Calculated properties

With r2SCAN+rVV10, we obtain for Fm3̄m GeTe (110) deposited on R3̄m CaCN₂ (011̄2) a W_sep of 0.364 J m⁻², a shortest interatomic distance across the interface of 2.14 Å and an interface dipole potential of 0.806 eV.